Simulation summary

Compound  Symmetry  System  Theory  Work function [eV]
SnTa3S6  P63/mcm  (0001) surface  r2SCAN  4.21